{"formula": "KCuPO4", "sg": "P21", "xc": "r2SCAN", "energy above hull [meV/atom]": 13, "cohesive energy [eV/atom]": 4.78, "density [g/cm³]": 3.33}